Calculated properties

1. zinc-blende indium(III) arsenide (space group F-43m), T/K = 600: r²SCAN+rVV10 κph 11 W/(m·K), κL (isotopically pure) 11 W/(m·K), κ_lat (grain size 100 nm) 4.7 W/(m·K), thermal diffusivity due to phonons 7.3 mm²/s, CV/V 1.45 MJ/(m³ K), heat-capacity-weighted relative anharmonic linewidth (% of phonon frequency) 2.3
2. BaO7SrTa2 (space group Immm): r2SCAN thermal pressure coefficient along the a axis at 300 K 3.3 MPa/K, b-axis thermal pressure coefficient at 300 K 3.5 MPa/K, ∂Pc/∂T at constant strain at 300 K 3.1 MPa/K
3. AlTaZn (space group P4/nmm): r²SCAN+SOC atomic volume 16.4 A^3/atom
4. NiRuTi4 (space group P4/mmm), Mössbauer signal from 99Ru nuclei: r2SCAN ruthenium isomer shift referenced to metallic ruthenium 0.06 mm/s, quadrupole coupling eQV_zz at the Ru site 0.06 mm/s, Vzz(Ru) 0.79 ×10²¹ V/m², EFG asymmetry parameter η at the Ru site 0.00
5. Gd4Zr3O12 (space group P-1), at 300 K: r2SCAN percentage ratio of third-order to harmonic forces under classical thermal sampling 14, Γ_4ph as a percentage of Γ_total for heat-carrying phonons 12, off-diagonal contribution to lattice thermal conductivity in percent 23
6. glassy W25O75, Sb(W): HSE06 (remark: this method failed its lab check; a learned potential made the glass) standard deviation of the (0/-1) charge transition level above the VBM across sites 0.72 eV, standard deviation of the (-1/-2) charge transition level above the VBM across sites 0.29 eV, standard deviation of the (-2/-3) charge transition level above the VBM across sites 0.77 eV, standard deviation of the (-1/-3) charge transition level above the VBM across sites 0.48 eV
7. Sr2Au3AlSi4 (space group P-4m2): r2SCAN atomic volume 19.8 A^3/atom
8. Mn3Al10 (space group P63/mmc): r2SCAN vibrational Helmholtz free energy at 50 K 46 meV per atom, vibrational Helmholtz free energy at 100 K 45 meV per atom, vibrational Helmholtz free energy at 200 K 35 meV per atom, vibrational Helmholtz free energy at 298 K 15 meV per atom, vibrational Helmholtz free energy at 600 K -86 meV per atom, vibrational Helmholtz free energy at 1000 K -278 meV per atom